crystal, space group, theory, result
K2LaCl5, Pnma, r²SCAN+rVV10, heat capacity C_v at 50 K 76.8 J/(mol K); heat capacity C_v at 100 K 144.8 J/(mol K); heat capacity C_v at 200 K 182.4 J/(mol K); heat capacity C_v at 298 K 191.2 J/(mol K); heat capacity C_v at 600 K 197.6 J/(mol K); heat capacity C_v at 1000 K 199.2 J/(mol K)
AlZnAuTi, Pmmm, r2SCAN, energy above the ground-state hull 28 meV atom⁻¹; E_coh 3.71 eV per atom; D(E_F) 0.47 per eV per atom; bare Sommerfeld coefficient 4.48 mJ/(mol K²); mass density 8.96 g/cm³; formation energy E_f calculated with spin–orbit coupling (SOC) -0.433 eV per atom
Ga3Sr2, Cmcm, "r²SCAN, harmonic, at constant volume", harmonic heat capacity at 298 K by r2SCAN 121.0 J/(mol K)
Sn3PtBa3, C2/m, r2SCAN, energy above the ground-state hull 79 meV atom⁻¹; E_coh 3.90 eV per atom; D(E_F) 0.51 per eV per atom; bare Sommerfeld coefficient 8.33 mJ/(mol K²); mass density 6.61 g/cm³; formation energy E_f calculated with spin–orbit coupling (SOC) -0.810 eV per atom